With DFT-r2SCAN, we obtain for hcp holmium a local magnetic moment on Ho excluding 4f moments of 0.34 μB.
Calculations on the Tm-Co-Bi compound Tm6CoBi2 (#189) with r2SCAN+rVV10 yield a local magnetic moment on Co excluding 4f moments of 1.14 μB.
Calculations on Ba3Tm2ReO9 (barium thulium rhenium oxide) (#164) with DFT-r2SCAN yield a local magnetic moment on Re excluding 4f moments of 0.44 μB.